DFT results

[r2SCAN+D3(BJ)] SbSeS in Cm (remark: doubtful: the cell and its end members may not have kept one structure): energy of mixing from SbSe2 and SbS2 in the C2/m structure = 8.822 meV/atom